DFT results

When orthorhombic La2NiRu (Amm2) is calculated with r²SCAN, the absorptive part of the interband relative permittivity at 0.5 eV is 71, the absorptive part of the interband relative permittivity at 0.75 eV is 57, the absorptive part of the interband relative permittivity at 1 eV is 53, the absorptive part of the interband relative permittivity at 1.25 eV is 41, the absorptive part of the interband relative permittivity at 1.5 eV is 37 and the absorptive part of the interband relative permittivity at 2 eV is 27.

We ran r²SCAN on CaAuInGa (C2/m) and found that its absorptive part of the interband relative permittivity at 3 eV is 15 and its absorptive part of the interband relative permittivity at 5 eV is 4.9.

We ran r²SCAN on orthorhombic TiNbAuGa (Pmmm) and found that its absorptive part of the interband relative permittivity at 0.5 eV is 96, its absorptive part of the interband relative permittivity at 0.75 eV is 52, its absorptive part of the interband relative permittivity at 1 eV is 41, its absorptive part of the interband relative permittivity at 1.25 eV is 31, its absorptive part of the interband relative permittivity at 1.5 eV is 22 and its absorptive part of the interband relative permittivity at 2 eV is 15.

When tetragonal Sc2PdCu2 (P4/mbm) is calculated with r²SCAN, the absorptive part of the interband relative permittivity at 3 eV is 12 and the absorptive part of the interband relative permittivity at 5 eV is 7.5.

When BaAlSi (Pnma) is calculated with r²SCAN, the absorptive part of the interband relative permittivity at 3 eV is 12 and the absorptive part of the interband relative permittivity at 5 eV is 6.9.

We ran r²SCAN on tetragonal Y4Sc (I4/mmm) and found that its absorptive part of the interband relative permittivity at 3 eV is 9.7 and its absorptive part of the interband relative permittivity at 5 eV is 3.5.

When hexagonal HfZr2Zn6 (P6/mmm) is calculated with r²SCAN, the absorptive part of the interband relative permittivity at 0.5 eV is 16, the absorptive part of the interband relative permittivity at 0.75 eV is 16, the absorptive part of the interband relative permittivity at 1 eV is 22, the absorptive part of the interband relative permittivity at 1.25 eV is 21, the absorptive part of the interband relative permittivity at 1.5 eV is 21 and the absorptive part of the interband relative permittivity at 2 eV is 14.

We ran r²SCAN on hexagonal Zr2TaZn6 (P6/mmm) and found that its absorptive part of the interband relative permittivity at 0.5 eV is 29, its absorptive part of the interband relative permittivity at 0.75 eV is 27, its absorptive part of the interband relative permittivity at 1 eV is 22, its absorptive part of the interband relative permittivity at 1.25 eV is 20, its absorptive part of the interband relative permittivity at 1.5 eV is 25 and its absorptive part of the interband relative permittivity at 2 eV is 19.

We ran r²SCAN on orthorhombic La2Mg3Ag4 (Cmce) and found that its absorptive part of the interband relative permittivity at 3 eV is 6.5 and its absorptive part of the interband relative permittivity at 5 eV is 5.3.

We ran r²SCAN on orthorhombic ScZr (Pmmn) and found that its absorptive part of the interband relative permittivity at 0.5 eV is 48, its absorptive part of the interband relative permittivity at 0.75 eV is 43, its absorptive part of the interband relative permittivity at 1 eV is 34, its absorptive part of the interband relative permittivity at 1.25 eV is 29, its absorptive part of the interband relative permittivity at 1.5 eV is 23 and its absorptive part of the interband relative permittivity at 2 eV is 23.

When tetragonal SrSc4Au5 (P4/mmm) is calculated with r²SCAN, the absorptive part of the interband relative permittivity at 3 eV is 8.0 and the absorptive part of the interband relative permittivity at 5 eV is 6.9.

When Zr2Ir3Si (R-3m) is calculated with r²SCAN, the absorptive part of the interband relative permittivity at 3 eV is 16 and the absorptive part of the interband relative permittivity at 5 eV is 10.

We ran r²SCAN on orthorhombic Ti2AuN (Cmcm) and found that its absorptive part of the interband relative permittivity at 3 eV is 12 and its absorptive part of the interband relative permittivity at 5 eV is 9.2.

When La2Pd2SiAs (P-6m2) is calculated with r²SCAN, the absorptive part of the interband relative permittivity at 0.5 eV is 26, the absorptive part of the interband relative permittivity at 0.75 eV is 28, the absorptive part of the interband relative permittivity at 1 eV is 27, the absorptive part of the interband relative permittivity at 1.25 eV is 22, the absorptive part of the interband relative permittivity at 1.5 eV is 17 and the absorptive part of the interband relative permittivity at 2 eV is 11.

We ran r²SCAN on Y3Cu4Zn2 (C2/m) and found that its absorptive part of the interband relative permittivity at 3 eV is 5.8 and its absorptive part of the interband relative permittivity at 5 eV is 5.2.

We ran r²SCAN on monoclinic HfZrSi2 (P21/m) and found that its absorptive part of the interband relative permittivity at 3 eV is 15 and its absorptive part of the interband relative permittivity at 5 eV is 12.

When orthorhombic PdPtCuIn (Pmmm) is calculated with r²SCAN, the absorptive part of the interband relative permittivity at 3 eV is 11 and the absorptive part of the interband relative permittivity at 5 eV is 6.2.

We ran r²SCAN on monoclinic AgZn8Ga2 (C2/m) and found that its absorptive part of the interband relative permittivity at 0.5 eV is 113, its absorptive part of the interband relative permittivity at 0.75 eV is 103, its absorptive part of the interband relative permittivity at 1 eV is 75, its absorptive part of the interband relative permittivity at 1.25 eV is 74, its absorptive part of the interband relative permittivity at 1.5 eV is 58 and its absorptive part of the interband relative permittivity at 2 eV is 38.

We ran r²SCAN on cubic CaMgInGa (F-43m) and found that its absorptive part of the interband relative permittivity at 3 eV is 11 and its absorptive part of the interband relative permittivity at 5 eV is 3.1.

When monoclinic AgAu8Ga2 (C2/m) is calculated with r²SCAN, the absorptive part of the interband relative permittivity at 3 eV is 7.1 and the absorptive part of the interband relative permittivity at 5 eV is 5.0.

When hexagonal TlBi2 (P6/mmm) is calculated with r2SCAN+rVV10, the absorptive part of the interband relative permittivity at 0.5 eV is 46, the absorptive part of the interband relative permittivity at 0.75 eV is 46, the absorptive part of the interband relative permittivity at 1 eV is 38, the absorptive part of the interband relative permittivity at 1.25 eV is 23, the absorptive part of the interband relative permittivity at 1.5 eV is 20 and the absorptive part of the interband relative permittivity at 2 eV is 15.

We ran r²SCAN on monoclinic AgZnSn (C2/m) and found that its absorptive part of the interband relative permittivity at 0.5 eV is 63, its absorptive part of the interband relative permittivity at 0.75 eV is 54, its absorptive part of the interband relative permittivity at 1 eV is 48, its absorptive part of the interband relative permittivity at 1.25 eV is 41, its absorptive part of the interband relative permittivity at 1.5 eV is 35 and its absorptive part of the interband relative permittivity at 2 eV is 25.

When Cu3AsO4 (I-42m) is calculated with r²SCAN, the absorptive part of the interband relative permittivity at 0.5 eV is 9.0, the absorptive part of the interband relative permittivity at 0.75 eV is 9.8, the absorptive part of the interband relative permittivity at 1 eV is 6.1, the absorptive part of the interband relative permittivity at 1.25 eV is 4.9, the absorptive part of the interband relative permittivity at 1.5 eV is 4.0 and the absorptive part of the interband relative permittivity at 2 eV is 3.4.

When Hf4C2Sb (Cmcm) is calculated with r²SCAN, the absorptive part of the interband relative permittivity at 0.5 eV is 33, the absorptive part of the interband relative permittivity at 0.75 eV is 31, the absorptive part of the interband relative permittivity at 1 eV is 34, the absorptive part of the interband relative permittivity at 1.25 eV is 26, the absorptive part of the interband relative permittivity at 1.5 eV is 21 and the absorptive part of the interband relative permittivity at 2 eV is 15.